Calculated properties

[r2SCAN meta-GGA] B20 NiSi in P2_13, O interstitial (O_i): volume that one added O atom takes up = 14.8 Å³, change of the cell's net moment with one O atom added = 0.00 μB